| compound | symmetry | method | result |
|---|---|---|---|
| monoclinic S4SnTi | P2_1/c | PBEsol | conventional cell volume (Z = 2) 227.1 Å³ |
| tetragonal C4Hf4NTa | I4/m | r2SCAN | cell volume (Z = 2) 240.2 Å³ |
| AgZn4Al | C2/c | r2SCAN | conventional cell volume 369.8 Å³; number of atoms in the cell 24 |
| tetragonal Cu3S4Si | I-42m | r2SCAN | conventional cell volume (Z = 2) 278.7 Å³ |
| SrH2Se2 | C2/m | HSE06+D3(BJ) | conventional cell volume 232.4 Å³; number of atoms in the cell 10; volume per atom 23.24 Å³ |
| orthorhombic O4SbTa | Cmmm | PBEsol | volume of the conventional unit cell (12 atoms) 161.4 Å³ |
| tetragonal InY5 | P4/mmm | PBEsol | volume of the unit cell (Z = 1) 176.0 Å³ |
| tetragonal Al4As2BiN | I-4 | SevenNet-l3i5 (machine-learned potential) | conventional cell volume (Z = 2) 337.1 Å³; volume per atom 21.07 Å³ |
| ZrTiV2Co4Si4 | Pm | PET-OMat-S (machine-learned potential) | unit cell volume 156.1 Å³; number of formula units Z 1; volume per atom 13.01 Å³ |
| rhombohedral BGaSb2 | R3m | MACE-MPA-0 (machine-learned potential) | unit cell volume (hexagonal axes) 284.7 Å³; number of atoms in the cell 12 |
| tetragonal AgIn8 | I4/mmm | r2SCAN | unit-cell volume (18 atoms) 449.4 Å³ |
| Sr2HfZrO6 | I4/m | PBEsol | conventional cell volume 271.8 Å³; number of atoms in the cell 20 |